C$_{14}$H$_{8}$N$_{6}$Ni$_{2}$ (C2/c, no. 15); r2SCAN+rVV10; net magnetic moment 1.00 μB per formula unit
MgZnS$_{2}$ (R3m, no. 160); r²SCAN; total magnetization 0.00 μB per formula unit
PbSnO$_{2}$ (P4mm, no. 99); r2SCAN+rVV10; total spin moment 0.00 μB per formula unit
SrCaCr$_{2}$O$_{5}$ (Pmmm, no. 47); PBEsol (remark: not the ground state); net magnetic moment 4.76 μB/formula unit
TlPrI$_{6}$ (P2/m, no. 10); r2SCAN+rVV10 (remark: 4f moments left out); total magnetic moment 0.00 μB per formula unit
CeMg$_{2}$Ge$_{2}$ (P$\bar{3}$m1, no. 164); PBE; magnetic moment per formula unit 0.00 μB
NaBa$_{2}$CuO$_{4}$ (I4/mmm, no. 139); PBE; magnetic moment 0.00 μB per formula unit
CuNiCoSnS$_{4}$ (Pc, no. 7); r2SCAN+rVV10; net magnetic moment 0.00 μB per formula unit
W3Cr3B (Fd-3m); PBE; net magnetic moment 0.00 μB/formula unit
Ta$_{3}$Ru (Pm$\bar{3}$n, no. 223); r²SCAN; M$_{tot}$ per f.u. 0.00 μB
SmGaGe (P3m1, no. 156); r²SCAN (remark: 4f moments left out); magnetic moment 0.00 μB per formula unit
YPt$_{4}$Ge$_{12}$ (Im$\bar{3}$, no. 204); r²SCAN; net magnetic moment 0.00 μB per formula unit
Li3Pu3SnS8 (R-3m); r²SCAN; magnetic moment 14.96 μB/formula unit
GaPoI (R3m, no. 160); r2SCAN+rVV10; total spin moment 0.00 μB per formula unit
Sr$_{2}$RhH$_{5}$ (I4mm, no. 107); r2SCAN+rVV10; magnetic moment 0.00 μB per formula unit
Ca$_{2}$HfO$_{4}$ (P4$_{1}$22, no. 91); r²SCAN; magnetic moment 0.00 μB/formula unit
Cu3MgO4 (P-43n); r2SCAN+U; total spin moment 0.00 μB/formula unit
SrMgMn$_{2}$Sn$_{2}$ (P4/nmm, no. 129); r²SCAN; total magnetization 0.00 μB per formula unit
Sr3WTe5 (I-4); r²SCAN; net magnetic moment 0.00 μB per formula unit
Sr6Bi2Mg2Te5 (R-3m); r2SCAN+rVV10; total magnetic moment per formula unit 0.00 μB
LuMn$_{6}$AlGe$_{5}$ (P$\bar{6}$m2, no. 187); r²SCAN; magnetic moment 0.00 μB/formula unit
Er$_{3}$InO (Pm$\bar{3}$m, no. 221); LDA (VWN) (remark: another spin order may be lower); total magnetic moment per formula unit 7.10 μB
α-plumbous oxide; HSE06+D3; net magnetic moment 0.00 μB/formula unit
Sc$_{2}$CrIr$_{9}$ (P4/mmm, no. 123); PBEsol; M$_{tot}$ per f.u. 0.16 μB
Yb$_{2}$Al$_{3}$Sn$_{3}$ (Pmmm, no. 47); r²SCAN; magnetic moment 0.00 μB per formula unit
tetragonal Mn2HTeBr (I4mm); r2SCAN+rVV10; total spin moment per formula unit 0.00 μB
FePtAl (P6$_{3}$/mmc, no. 194); HSE06; net magnetic moment 3.23 μB per formula unit
CaBiO$_{2}$Br (I4mm, no. 107); r2SCAN+rVV10; total spin moment per formula unit 0.00 μB
Cu2Al6O5(BO3)4 (Cm); r2SCAN+U; magnetic moment per formula unit 0.00 μB
SrTi$_{2}$O$_{5}$ (Cmcm, no. 63); r2SCAN+U; magnetic moment 0.00 μB/formula unit
NiGa2ZrN4 (P31m); r²SCAN; M$_{tot}$ per f.u. 0.00 μB
Sc$_{4}$AgIn (C2/m, no. 12); r²SCAN; net moment 3.73 μB/formula unit